| Formula | Symmetry | Functional | Result |
|---|---|---|---|
| triclinic BiInRb₂Br₅Cl | P1 | r2SCAN meta-GGA | volume of the unit cell (10 atoms) 391.8 Å³ |
| cubic Ir₂Hf | Fd3̄m | optB88-vdW | volume of the unit cell (24 atoms) 405.7 Å³; volume per atom 16.90 Å³ |
| hexagonal Ni₇W | P6̄m2 | r2SCAN meta-GGA | volume of the unit cell (8 atoms) 88.23 Å³; volume per atom 11.03 Å³ |
| orthorhombic LiNaTe | Pnma | DFT-LDA | volume of the unit cell (Z = 4) 273.7 Å³ |
| trigonal ZrSi₂C₃ | P3m1 | SevenNet-0 (machine-learned potential) | volume of the unit cell 148.0 Å³; number of formula units Z 2 |
| orthorhombic ordered Cs₀.₅Rb₀.₅AuF₄ | Imm2 | HISS+SOC | volume of the unit cell 453.7 Å³; number of atoms in the cell 24 |
| Sn2SbAs5 | Fmm2 | GGA-PBEsol | volume of the unit cell 739.1 Å³; number of formula units Z 4; volume per atom 23.10 Å³ |
| hexagonal PtCo₃Mo₂ | P6̄m2 | r2SCAN meta-GGA | volume of the unit cell (Z = 1) 79.78 Å³ |
| tetragonal ordered Mg₀.₇₅Zn₀.₂₅O | I4̄2m | PET-MAD-S 1.6 (machine-learned potential) | volume of the unit cell 189.2 Å³; number of atoms in the cell 16; volume per atom 11.83 Å³ |
| tetragonal In₂Ag₂TiZr | P4̄m2 | HISS | volume of the unit cell 129.3 Å³; number of formula units Z 1 |
| Li3POSe3 | Cm | SevenNet-0 (machine-learned potential) | volume of the unit cell 321.4 Å³; number of formula units Z 2 |
| monoclinic AsS₂ | C2/m | r2SCAN+rVV10 | volume of the unit cell 516.5 Å³; number of atoms in the cell 24 |
| wurtzite-stannite CdCu₂GeS₄ | Pmn2₁ | r2SCAN meta-GGA | volume of the unit cell 316.6 Å³; number of atoms in the cell 16; volume per atom 19.79 Å³ |
| tetragonal ThTlI | P4/nmm | r2SCAN+rVV10 | volume of the unit cell (Z = 2) 184.4 Å³ |
| fluorite-type SrCl₂ | Fm3̄m | r2SCAN+rVV10 | volume of the unit cell 335.6 Å³; number of atoms in the cell 12 |
| RaAc2Mn2O7 | I4/mmm | r2SCAN+U | volume of the unit cell (Z = 2) 343.2 Å³ |
| hexagonal LiCaP | P6₃/mmc | SCAN+rVV10 | volume of the unit cell (6 atoms) 114.2 Å³ |
| CsCl-type RhMg | - | GGA-PBE | volume of the unit cell 30.47 Å³; number of formula units Z 1; volume per atom 15.23 Å³ |
| VGe2 | P6222 | r2SCAN+D3(BJ)-ATM | volume of the unit cell 128.2 Å³; number of atoms in the cell 9 |
| hexagonal V₂Hf₃Si₃ | P6₃/mcm | r2SCAN meta-GGA | volume of the unit cell 254.9 Å³; number of formula units Z 2 |
| Ca2Sn2AsP | P4mm | mBEEF | volume of the unit cell 160.3 Å³; number of atoms in the cell 6; volume per atom 26.72 Å³ |
| tetragonal AlInNi₂Pt₂Ti₂ | P4̄m2 | MACE-MPA-0 (machine-learned potential) | volume of the unit cell 119.4 Å³; number of formula units Z 1; volume per atom 14.92 Å³ |
| trigonal Mn₂DyO₆ | P3̄1m | r2SCAN meta-GGA | volume of the unit cell (Z = 1) 100.3 Å³; volume per atom 11.14 Å³ |
| tetragonal LaLiC₄ | P4/mmm | r2SCAN meta-GGA | volume of the unit cell (Z = 1) 102.6 Å³ |